Calculated properties

Q: What does r2SCAN meta-GGA give for RbPd(SO4)2 (space group #12)?
A: The conduction-band effective mass along b is 0.82 m₀ and the electron effective mass along a is 5.8 m₀.

Q: What does r2SCAN+rVV10 give for an atomically thin sheet of MoO2Cl2 (space group #26) (2-layer-thick film)?
A: The average nearest-neighbor distance ⟨d_NN⟩ is 1.949 Å, the thickness excluding van der Waals radii is 12.36 Å and the average layer-to-layer distance is 7.890 Å.

Q: What does r2SCAN+rVV10 give for CsPuSeF2 (space group #63)?
A: The magnetization is 0.46 T and the P(E_F) is 100 %.

Task: estimate the r2SCAN meta-GGA result for the (101) surface of Ti2Pt2AlSb (space group I-42d) (ending in half a plane of Pt over TiSb).
Answer: surface relaxation Δz of the outer Pt atoms (relative to the slab center, outward positive) -0.28 Å